Calculated properties

tetragonal ScCo4P2 in P42/mnm was studied in r2SCAN, where its bare plasma frequency ωpl equals 2.24 eV, its root mean square (RMS) electron velocity on the Fermi surface equals 2.28 ×10⁵ m/s, its resistivity–mean free path product (ρλ) equals 24.2 ×10⁻¹⁶ Ω m², its minimum plasma frequency equals 1.77 eV, its largest principal plasma frequency equals 2.96 eV and its figure of merit ρλ along the optimal transport axis equals 16.1 ×10⁻¹⁶ Ω m².